{"formula": "K₃YF₆", "sg": "P2₁/c, no. 14", "xc": "SCAN", "calculated E_gap [eV]": 7.38}
{"formula": "stronalsite (Na₂SrAl₄Si₄O₁₆)", "xc": "HSE06 hybrid DFT", "calculated E_gap [eV]": 6.63}
{"formula": "BSeF", "sg": "P3m1", "xc": "SOGGA", "calculated E_gap [eV]": 3.02}
{"formula": "La₂Si₂O₇", "sg": "P1, no. 1", "xc": "HSE06 hybrid DFT", "calculated E_gap [eV]": 6.16}
{"formula": "MnFe", "sg": "R3̄m, no. 166", "xc": "r2SCAN meta-GGA", "calculated E_gap [eV]": 0.00}
{"formula": "FrV₅Te₈", "sg": "C2/m, no. 12", "xc": "HSE06 hybrid DFT", "calculated E_gap [eV]": 0.00}
{"formula": "MgRhNiIn", "sg": "F4̄3m, no. 216", "xc": "vdW-DF3-opt1", "calculated E_gap [eV]": 0.00}
{"formula": "Na3HfTaSi3O12", "sg": "Cc", "xc": "HSE06 hybrid DFT", "calculated E_gap [eV]": 5.72}
{"formula": "orthorhombic GeSe", "xc": "HSE06 hybrid DFT", "calculated E_gap [eV]": 1.38, "experimental value": "band gap = 1.16 eV (orthorhombic)"}
{"formula": "NbVMn2", "case": "(110) film, about 10 Å thick, with Co for the outermost Mn", "xc": "DFT (PBEsol)", "calculated E_gap [eV]": 0.00}
{"formula": "MgZn₂S₃", "sg": "I4̄m2, no. 119", "xc": "HSE06@PBE", "calculated E_gap [eV]": 3.66}
{"formula": "Cs₂Rb₃Sr₂Ta₂O₈F₃", "sg": "P1̄, no. 2", "case": "start: r²SCAN", "xc": "GW (G0W0@r2SCAN)", "calculated E_gap [eV]": 6.23}
{"formula": "Pb₁₆PtZr₁₂Ti₃O₄₈", "sg": "P1, no. 1", "xc": "HSE06 hybrid DFT", "calculated E_gap [eV]": 3.80}
{"formula": "Ba₅SrS₆", "sg": "C2/m, no. 12", "xc": "HSE06 hybrid DFT", "calculated E_gap [eV]": 3.15}
{"formula": "Bi₆OsO₁₂", "sg": "R3̄, no. 148", "xc": "HSE06 hybrid DFT", "calculated E_gap [eV]": 0.72}
{"formula": "Zr₃Pt₃ZnAl₂", "sg": "Amm2, no. 38", "case": "(0 1 0) surface plane, 18.3 Å film", "xc": "HSE06 hybrid DFT", "calculated E_gap [eV]": 0.00}
{"formula": "BaRh₂Sb₂", "sg": "P4/nmm, no. 129", "xc": "r2SCAN meta-GGA", "calculated E_gap [eV]": 0.00}
{"formula": "HgGaBr4", "sg": "P-1", "case": "at 1.5 GPa", "xc": "GW (G0W0@r2SCAN)", "calculated E_gap [eV]": 4.17}
{"formula": "Cu₂MgF₈", "sg": "P2₁/c, no. 14", "xc": "HSE06 hybrid DFT", "calculated E_gap [eV]": 3.40}
{"formula": "Tl₂GeAs₂Te₆", "sg": "P3̄, no. 147", "xc": "r2SCAN+rVV10", "calculated E_gap [eV]": 0.00}
{"formula": "Fr₂NaCeBr₆", "sg": "Fm3̄m, no. 225", "xc": "HSE06 hybrid DFT", "calculated E_gap [eV]": 4.81}
{"formula": "BaMoO₃", "sg": "Pn3̄, no. 201", "xc": "r2SCAN meta-GGA", "calculated E_gap [eV]": 0.00}
{"formula": "CoPd₅", "sg": "Amm2, no. 38", "xc": "HSE03", "calculated E_gap [eV]": 0.00}
{"formula": "C₈H₆CuN₃", "sg": "P2₁/c, no. 14", "xc": "HSE06 hybrid DFT", "calculated E_gap [eV]": 2.55}